crystal	symmetry	functional	result
BeS	P42/mnm	PET-OMAD-S+D3(BJ) (machine-learned potential)	unit cell volume (8 atoms) 115.4 Å³; volume per atom 14.42 Å³
Rb2ScCrF6	Fm-3m	r2SCAN+U	volume of the conventional unit cell (Z = 4) 659.2 Å³
WRuO4	Cmmm	DFT-PBEsol	cell volume V 128.8 Å³; number of formula units Z 2; volume per atom 10.73 Å³
Zr8O2N3	C2/m	DFT-r2SCAN	cell volume V 385.6 Å³; number of formula units Z 2
In2Sn3S3Te3	R3m	r2SCAN+rVV10	cell volume V (hexagonal axes) 915.6 Å³; number of formula units Z 3
CuRu3O12	R3c	r2SCAN+U	unit cell volume (hexagonal axes, 96 atoms) 1787 Å³
ZnTiN2	P3m1	B1WC	unit cell volume (4 atoms) 41.42 Å³; volume per atom 10.36 Å³
HfZrNbN3	P3m1	DFT-PBE	cell volume 69.01 Å³; number of atoms in the cell 6; volume per atom 11.50 Å³